Computed values

Within r²SCAN, AuNaO₂ in Cmcm is found to have a unit-cell volume of 233.6 Å³, a number of formula units Z of 4 and a volume per atom of 14.60 Å³.
Within r2SCAN+rVV10, PdKIO₅ in Imma is found to have a unit-cell volume (Z = 4) of 447.7 Å³.
Within r2SCAN+SOC, ZnCs₂GeCl₆ in Fm3̄m (remark: doubtful: the cell's symmetry or starting geometry may have kept it from a lower structure) is found to have a unit-cell volume of 1091 Å³, a number of atoms in the cell of 40 and a volume per atom of 27.27 Å³.
TaNbC2 in P63/mmc was studied in r²SCAN, where its unit-cell volume equals 89.20 Å³, its number of formula units Z equals 2 and its volume per atom equals 11.15 Å³.
Within GGA-PBE, BiRbCs₂F₆ in Fm3̄m is found to have a unit-cell volume of 996.0 Å³ and a number of atoms in the cell of 40.
Ti₂SnBaO₆ in Pmm2 was studied in MACE-MPA-0 (machine-learned potential), where its unit-cell volume equals 152.5 Å³, its number of atoms in the cell equals 10 and its volume per atom equals 15.25 Å³.
B₂Ga₂Al₃As₇ in R3m was studied in PET-MAD-S 1.6 (machine-learned potential), where its unit-cell volume (hexagonal axes, Z = 3) equals 849.4 Å³.
Within GGA-PBEsol, InNiRhCd in F4̄3m is found to have a unit-cell volume (Z = 4) of 246.8 Å³.
Within TM, Hg₂Pb₂S₃Te in Pmmm is found to have a unit-cell volume (8 atoms) of 201.2 Å³.
Within GGA-PBEsol, AlGaP₂ in Pmm2 is found to have a unit-cell volume (12 atoms) of 243.5 Å³.
NaK₂RbBr₄ in P2/m was studied in rev-vdW-DF2, where its unit-cell volume equals 283.1 Å³ and its number of atoms in the cell equals 8.
Within r2SCAN+rVV10, RbCuO₄H₄ in Amm2 is found to have a unit-cell volume (20 atoms) of 216.0 Å³ and a volume per atom of 10.80 Å³.
Within r²SCAN, In₃TlS₄ in I4̄2m is found to have a unit-cell volume (Z = 2) of 414.4 Å³.
Within PET-OMat-S (machine-learned potential), NiPtFeSi₃ in Pmm2 is found to have a unit-cell volume of 83.11 Å³ and a number of atoms in the cell of 6.
Within PET-OMAD-S (machine-learned potential), GaSc₂N₃ in I4/mmm is found to have a unit-cell volume (Z = 2) of 127.9 Å³ and a volume per atom of 10.66 Å³.
B2NP in P-6m2 was studied in rVV10, where its unit-cell volume (Z = 1) equals 50.91 Å³ and its volume per atom equals 12.73 Å³.
Within GGA-PBEsol, CaMg2S3 in C2/m is found to have a unit-cell volume of 227.7 Å³ and a number of atoms in the cell of 12.
Within HSE06+D3(BJ), TiReS2Te2 in P3m1 is found to have a unit-cell volume of 124.1 Å³ and a number of atoms in the cell of 6.
AlRu₄Ti₅ in P4/mmm was studied in r2SCAN+SOC, where its unit-cell volume equals 147.1 Å³ and its number of atoms in the cell equals 10.
KBr₂ in C2/m was studied in PET-OMAD-S (machine-learned potential), where its unit-cell volume equals 470.2 Å³ and its number of atoms in the cell equals 12.
Pb2MoWO8 in I-4 was studied in GGA-PBEsol, where its unit-cell volume (24 atoms) equals 354.1 Å³ and its volume per atom equals 14.76 Å³.
Within PET-OMAD-S (machine-learned potential), Pd is found to have a unit-cell volume of 58.14 Å³, a number of atoms in the cell of 4 and a volume per atom of 14.54 Å³.
ScMgN₂ in R3̄m was studied in r²SCAN, where its unit-cell volume (hexagonal axes) equals 132.5 Å³ and its number of atoms in the cell equals 12.
VZnO₃ in Cmcm was studied in CHGNet 0.3.0 (machine-learned potential), where its unit-cell volume equals 293.3 Å³, its number of atoms in the cell equals 20 and its volume per atom equals 14.67 Å³.